DFT results

Calculations on spinel MnRh₂O₄ with DFT-r2SCAN yield a cell volume V (56 atoms) of 638.4 Å³ and a volume per atom of 11.40 Å³.
Calculations on SrAuZn₃ (Fmm2) with DFT-HSE06 yield a unit-cell volume (Z = 4) of 428.8 Å³.
With DFT-PBE, we obtain for SmRhBi (Pnma) a cell volume V of 282.7 Å³ and a number of formula units Z of 4.
Calculations on ZnIn₂SnSb₄ (I4̄2m) with DFT-r2SCAN yield a conventional cell volume of 534.1 Å³, a number of formula units Z of 2 and a volume per atom of 33.38 Å³.